DFT results

Crystal & Symmetry & Theory & Result \\
\hline
BaIn$_3$Bi & Fmm2 & hybrid DFT (HSE06) & calculated band gap 0.00 eV \\
Ca$_2$PtGeSi$_2$ & Fmmm & DFT (r2SCAN) & average QTAIM atomic volume of Ca 13.9 Å^3; average QTAIM atomic volume of Pt 30.7 Å^3; average QTAIM atomic volume of Ge 25.1 Å^3; average QTAIM atomic volume of Si 21.8 Å^3 \\